Simulation summary

r2SCAN+U predicts that triclinic ZnNiCo3O8 (zinc nickel cobalt oxide) (#2) (remark: the magnetic order is undecided) has a highest magnetic moment on any atom of 0.98 Bohr magnetons, a magnetic polarization J of 0.09 T and a magnetic energy difference ΔE = E_other − EFM (lowest-energy other order) of 0.0 meV per magnetic atom.

PBEsol gives rhombohedral HfSi3C4 (#160) (at the lattice parameters of TiSi3C4) an average nearest-neighbor distance ⟨dNN⟩ of 1.880 angstrom and a Hf-site bond length averaged over the 4 nearest neighbours of 2.068 angstrom.

PBEsol predicts that half-Heusler MgPdSb (F-43m) (wavelength: 633, thickness: 10) has a CIELAB a* of 4, a colour coordinate b* of -28, a chroma C* of 29, a flat-surface absorptance averaged over the solar spectrum of 39 %, a daylight transmittance at a film thickness of 10 nm of 72 % and a width of the hyperbolic energy window of 0.00 eV.

PBE gives hexagonal Nb2CAs (#194) (at the lattice parameters of Nb2CSn) a N(E) within ~0.2 eV of EF of 0.630 states/eV per atom.

r2SCAN+rVV10 predicts that monoclinic PdRuF7 (palladium ruthenium fluoride) (#4) has a magnetic moment of 0.00 Bohr magnetons per atom.

PBE+SOC predicts that Ti2In (I4/mmm) (on the lattice of Ti2Cd) has a theoretical band-gap energy of 0.00 eV.

r2SCAN+rVV10 predicts that rhombohedral KAcS2 (potassium actinium sulfide) (#166) has a magnetic moment of 0.00 Bohr magnetons per atom.

r2SCAN predicts that orthorhombic MgBe2Cl6 (magnesium beryllium chloride) (#21) has an enthalpy of formation of -1.76 eV/atom.

r2SCAN+rVV10 predicts that cubic Hg3Te2F2 (#199) has a crystallographic density Dx of 8.40 g/cm^3, an energy above the convex hull of competing phases of 61 meV/atom and a cohesive energy of the solid of 2.11 eV/atom.

PBEsol predicts that MoSi2-type Ti2Pd (I4/mmm) (+0.75% biaxial strain in the (001) plane) has a (ρλ)_ab of 10.12 10⁻¹⁶ Ω m², a c-axis resistivity–mean free path product of 14.29 10⁻¹⁶ Ω m², a strain-induced change in total energy of 1.002 meV/atom and a mean in-plane stress σ∥ (positive = tensile) of 1.458 GPa.

r2SCAN+rVV10 gives hexagonal PtIn intermetallic (#191) an enthalpy of formation of -0.58 eV/atom.

LDA predicts that L10 TiGa (P4/mmm) has a (ρλ)_ab of 8.252 10⁻¹⁶ Ω m² and a c-axis resistivity–mean free path product of 12.30 10⁻¹⁶ Ω m².

r2SCAN gives monoclinic Ca5Ti2N6 (calcium titanium nitride) (#8) a crystallographic density Dx of 3.10 g/cm^3 and a cohesive energy of the solid of 5.14 eV/atom.

r2SCAN gives orthorhombic NaBaH3 (sodium barium hydride) (#62) a V/N of 16.2 A^3/atom.

r2SCAN gives tetragonal Cs2AlF7 (cesium aluminum fluoride) (#123) a crystallographic density Dx of 4.18 g/cm^3, an energy above the convex hull of competing phases of 18 meV/atom and a cohesive energy of the solid of 3.93 eV/atom.

r2SCAN+rVV10 predicts that rhombohedral Be7BP3 (#160) has a V/N of 11.1 A^3/atom.

r2SCAN+U gives Cr2VMoO8 (Imm2) a highest magnetic moment on any atom of 2.38 Bohr magnetons, a magnetic polarization J of 0.66 T and a magnetic energy difference ΔE = E_other − EFM (lowest-energy other order) of 1 meV per magnetic atom.

LDA predicts that hexagonal W2VN3 (tungsten vanadium nitride) (#187) has a N(E) within ~0.2 eV of EF of 0.472 states/eV per atom.

r2SCAN+rVV10 predicts that TiPO3F3 (P21/m) (no spin) has a crystallographic density Dx of 2.70 g/cm^3 and a cohesive energy of the solid of 5.51 eV/atom.

PBEsol gives rhombohedral Y2Zn17 intermetallic (#166) a direction-averaged CLTE (PBEsol, full QHA, T = 300 K) of 21.0 ppm/K and a fraction of the positive thermal expansion canceled by negative-Grüneisen modes at 300 K (PBEsol) of 0.0 %.

r2SCAN+rVV10 gives trigonal Cs3YV2O8 (cesium yttrium vanadium oxide) (#164) a bulk modulus B of 55 GPa.

r2SCAN gives orthorhombic RhSbTe (#29) an enthalpy of formation of -0.56 eV/atom.

HSE06 gives orthorhombic yttrium oxynitrate (YO(NO3)) (#54) a theoretical smallest valence-to-conduction band separation at the same k-point of 4.58 eV.

Boltzmann equation in r2SCAN gives hexagonal AcPO4 (#180) (temperature: 300) a r2SCAN BTE lattice thermal conductivity at 300 K, averaged over x, y and z of 3.73 W m-1 K-1.

r2SCAN gives tetragonal TiCrSi (titanium chromium silicide) (#129) a bulk modulus B of 129 GPa.

HSE06 predicts that rhombohedral BaSn2I6 (barium tin iodide) (#166) has a theoretical smallest valence-to-conduction band separation at the same k-point of 2.56 eV.

PBEsol gives cubic VFeBi intermetallic (#216) (remark: doubtful) an orientationally averaged electronic relative permittivity εr,∞ of 34.51 and a directionally averaged long-wavelength refractive index of 5.874.

DD-r2SCANH with spin-orbit coupling predicts that SrHfN2 (P4/nmm) has a lowest direct band-to-band transition energy minus band gap in DD-r2SCANH of 0.00 eV.

r2SCAN+D4 predicts that monoclinic Ge4Te3I2 (#8) has a theoretical smallest valence-to-conduction band separation at the same k-point of 1.15 eV.

rSCAN predicts that tetragonal HfPd2 intermetallic (#139) (remark: doubtful: it includes the strain energy of another functional's geometry) has an enthalpy of formation of -0.84 eV/atom.

PBE predicts that monoclinic NbTi3O8 (niobium titanium oxide) (#12) (-3% (001) biaxial strain) has a theoretical band-gap energy of 0.00 eV.

r2SCAN gives Gd2HfOs6 (R-3m) a bulk modulus B of 239 GPa.